Simulation summary

Compound & Symmetry & System & Method & Surface energy per unit area [J/m²] \\
\hline
lanthanum osmium vanadium oxide La$_8$OsV$_7$O$_{32}$ & P1, triclinic & (011) surface & DFT-r2SCAN & 0.60 \\